Computed values

r2SCAN with HSE06 band edges gives Ir on 4H-SiC(0001) (remark: this method failed its lab check) an electron barrier height of 2.18 eV and a hole barrier height of 0.96 eV. Measurements on Ir on SiC (4H) find a Schottky barrier for electrons of 1.46 eV (298 K, as-deposited contact, zero-bias apparent barrier, I-V).
phonons at Γ and the response to a field (r2SCAN+rVV10) predicts that GaIn<sub>7</sub>P<sub>8</sub> [F-43m, no. 216] has a static relative permittivity supplied to AMSET of 12.5 and a ħω_po of 43 meV.
r2SCAN+U predicts that RbK2NpCl6 [P21/c] has an EFG V<sub>zz</sub> (Rb) of -1.97 ×10²¹ V/m², a Rb-site field-gradient asymmetry parameter of 0.35, a Rb NQCC (absolute value) of 6.36 MHz, a highest-frequency Rb NQR line of 3.25 MHz, an EFG V<sub>zz</sub> (K) of 1.27 ×10²¹ V/m² and a K-site field-gradient asymmetry parameter of 0.84.
AM05 predicts that zircon-type hafnium orthosilicate (ε_[001] = -0.5%, uniaxial) has a reciprocal of the direction-averaged inverse hole effective mass of 2.219 m_0, a strain energy of 0.370 meV per atom and a stress along the uniaxial loading direction (positive for tension) of -2.019 GPa.
rVV10 predicts that a Bi<sub>Te</sub> center (site 2 of 7) in Mo<sub>2</sub>Ti<sub>2</sub>SeTe<sub>7</sub> [P3m1, no. 156] (on 1 of 21 sublattice sites) has a density of states N(E) averaged over approximately E<sub>F</sub> ± 0.4 eV of 0.501 states/eV per atom.
DFT-r2SCAN gives PtIrHf<sub>2</sub> [Cmcm, no. 63] a color coordinate L* of 76, a colour parameter a* of -1, a colour coordinate b* of 8 and a C* (CIELAB color) of 8.
DFT-r2SCAN predicts that Sr3Mg7Pt4 [C2/m] has a color coordinate L* of 85, a colour parameter a* of -3, a colour coordinate b* of 8 and a C* (CIELAB color) of 9.
r2SCAN+U predicts that the (01-12) surface of NiSn(BO3)2 [R-3] has a surface energy γ of 1.2 J m⁻².
DFT-r2SCAN predicts that YZrRhIr [P4mm] has an electron occupation of the 4d subshell per yttrium atom of 2.1, a mean energy of the filled yttrium 4d states measured from the Fermi level of -2.82 eV, an electron occupation of the 4d subshell per zirconium atom of 2.9, a mean energy of the filled zirconium 4d states measured from the Fermi level of -3.42 eV, an electron occupation of the 4d subshell per rhodium atom of 8.4 and a mean energy of the filled rhodium 4d states measured from the Fermi level of -2.88 eV.
r2SCAN+rVV10 predicts that C3H8AgN5O2 [P21] has an EFG V<sub>zz</sub> (Ag) of -24.8 ×10²¹ V/m² and an Ag-site field-gradient asymmetry parameter of 0.28.
r2SCAN+U gives CrTl<sub>2</sub>F<sub>6</sub> [P-3m1, no. 164] a distance to the convex hull of 49 meV per atom, a density ρ of 6.74 g cm⁻³ and a ΔH<sub>f</sub> (incl. SOC) of -2.400 eV atom⁻¹.
rev-vdW-DF2 gives Sn<sub>3</sub>HfSe<sub>8</sub> [P-3m1, no. 164] a formation energy per atom of -0.5 eV atom⁻¹.